Simulation summary

Task: estimate the DFT (r2SCAN) result for Fe7Ge4 (space group Cmcm, no. 63).
Answer: energy above hull 92 meV/atom, cohesive energy 4.35 eV/atom, states at Fermi level 0.54 per eV per atom, unenhanced Sommerfeld coefficient 14.0 mJ/(mol K²) and density 7.98 g/cm³

Task: estimate the DFT (r2SCAN) result for YbBe2Si2 (space group P4/nmm, no. 129).
Answer: energy above hull 17 meV/atom, cohesive energy 4.16 eV/atom, states at Fermi level 0.21 per eV per atom, unenhanced Sommerfeld coefficient 2.50 mJ/(mol K²), density 5.80 g/cm³ and formation energy with spin-orbit coupling -0.368 eV/atom

Q: What does DFT (r2SCAN) give for CrPt2Cu (space group I4/mmm)?
A: The energy above hull is 0.0 meV/atom, the cohesive energy is 5.03 eV/atom, the states at Fermi level is 0.38 per eV per atom, the unenhanced Sommerfeld coefficient is 3.60 mJ/(mol K²), the density is 15.07 g/cm³ and the formation energy with spin-orbit coupling is -0.326 eV/atom.

Task: estimate the DFT (r2SCAN) result for Y2Ga2Sn (space group P4/mbm).
Answer: energy above hull 50 meV/atom, cohesive energy 4.19 eV/atom, states at Fermi level 0.32 per eV per atom, unenhanced Sommerfeld coefficient 3.80 mJ/(mol K²), density 6.34 g/cm³ and formation energy with spin-orbit coupling -0.755 eV/atom

Q: What does r2SCAN+rVV10 give for La0.54Y0.24Al0.22O0.77N0.49 glass (remark: a learned potential made the glass)?
A: The vibrational entropy at 300 K is 2.81 k_B per atom and the zero-point energy is 58.8 meV/atom.

Q: What does DFT (r2SCAN) give for Ag2PSe4 (space group Cmcm)?
A: The energy above hull is 102 meV/atom, the cohesive energy is 2.80 eV/atom, the states at Fermi level is 0.55 per eV per atom, the unenhanced Sommerfeld coefficient is 9.10 mJ/(mol K²) and the density is 5.52 g/cm³.

Q: What does DFT (r2SCAN) give for SrLa2Au3 (space group Cmmm, no. 65)?
A: The energy above hull is 48 meV/atom, the cohesive energy is 4.15 eV/atom, the states at Fermi level is 0.77 per eV per atom, the unenhanced Sommerfeld coefficient is 10.80 mJ/(mol K²), the density is 9.78 g/cm³ and the formation energy with spin-orbit coupling is -0.839 eV/atom.

Task: estimate the PBEsol+DMFT result for hcp iron (Fe) (uniaxial strain ∥ [1-100]: +2%).
Answer: electronic heat capacity coefficient γ 4.386 mJ/(mol K²)
In experiments on unstrained Fe (Im-3m), the Sommerfeld coefficient is 4.98 mJ/(mol K²) (low temperature, low-temperature heat capacity).

Task: estimate the r2SCAN+rVV10 result for CH3KO4S (space group P21/c).
Answer: isochoric heat capacity (50 K) 38 J/(mol K), isochoric heat capacity (100 K) 73 J/(mol K), isochoric heat capacity (200 K) 108 J/(mol K), isochoric heat capacity (298 K) 131 J/(mol K), isochoric heat capacity (600 K) 179 J/(mol K) and isochoric heat capacity (1000 K) 210 J/(mol K)

Q: What does r2SCAN+rVV10 give for CsCePdTe3 (space group Cmcm, no. 63)?
A: The energy above hull is 104 meV/atom, the cohesive energy is 3.99 eV/atom, the states at Fermi level is 0.60 per eV per atom, the unenhanced Sommerfeld coefficient is 8.46 mJ/(mol K²), the density is 6.10 g/cm³ and the formation energy with spin-orbit coupling is -1.142 eV/atom.

Q: What does PET-MAD, harmonic, on a structure that the potential relaxed and DFT didn't give for YAuF6 (space group P4/mnc)?
A: The ratio of the lowest phonon gap's upper edge to its lower (1 if there is no gap) by a learned potential is 1.21, the zero-point energy by a learned potential is 48.8 meV per atom and the vibrational entropy at 298 K by a learned potential is 215.2 J/(mol K).

Task: estimate the DFT (r2SCAN) result for CaFe2Al9 (space group P6/mmm, no. 191).
Answer: energy above hull 19 meV/atom, cohesive energy 3.88 eV/atom, states at Fermi level 0.13 per eV per atom, unenhanced Sommerfeld coefficient 3.8 mJ/(mol K²) and density 3.19 g/cm³

Q: What does a learned potential, harmonic, at constant volume, without any electrons' part, on a structure that the potential relaxed and DFT didn't give for HfTaN2 (space group P6_3/mmc, no. 194)?
A: The harmonic heat capacity at 298 K by a learned potential is 77.2 J/(mol K).

Q: What does PBEsol+DMFT give for SrPd2O6 (space group P-31m)?
A: The electronic heat capacity coefficient γ is 23.526 mJ/(mol K²).

Q: What does r2SCAN+rVV10 give for Ba3ThSe7 (space group Imm2)?
A: The vibrational entropy (50 K) is 80 J/(mol K), the vibrational entropy (100 K) is 205 J/(mol K), the vibrational entropy (200 K) is 372 J/(mol K), the vibrational entropy (298 K) is 476 J/(mol K), the vibrational entropy (600 K) is 666 J/(mol K) and the vibrational entropy (1000 K) is 805 J/(mol K).

Task: estimate the DFT (r2SCAN) result for silicon ditelluride (SiTe2) (space group I-42d, no. 122).
Answer: lowest optical phonon at the zone centre (negative if imaginary) 46.82 cm⁻¹, heat capacity at constant pressure at 300 K 69.24 J/(mol K) and entropy at 298.15 K 119.19 J/(mol K)